Calculated properties

When BiScTe3 in R3m, No. 160 is calculated with r2SCAN+rVV10, the Vzz at the Bi nucleus is 3.06 ×10²¹ V/m², the Bi quadrupolar asymmetry parameter ηQ is 0.00, the Bi quadrupolar coupling constant CQ (absolute value) is 31.2 MHz, the highest nuclear quadrupole resonance frequency of bismuth is 5.20 MHz, the Vzz at the Sc nucleus is 0.22 ×10²¹ V/m² and the Sc quadrupolar asymmetry parameter ηQ is 0.00. We ran r2SCAN with spin–orbit coupling on NaAc(CN2)2 in I422 and found that its SOC-induced valence-band spin splitting is 86 meV, its spin splitting ΔCB is 2 meV and its spin-splitting coefficient αCB is 0.11 eV Å.